Simulation summary

Compound  Case  Functional  Longest Sr bond length in the first coordination shell [Å]  Volumetric change [%]
orthorhombic CuSrO<sub>2</sub>  at 5 GPa  r²SCAN  2.614  -4.861